{"compound": "Ag1 La1 O2 (01-12)", "space_group": "R-3m, rhombohedral", "system": "against: InP", "method": "band alignment (HSE06, as a correction to r2SCAN)", "barrier for electrons from InP by HSE06 [eV]": 2.73, "barrier for holes from InP by HSE06 [eV]": 0.15, "limiting barrier from InP by HSE06 [eV]": 0.15}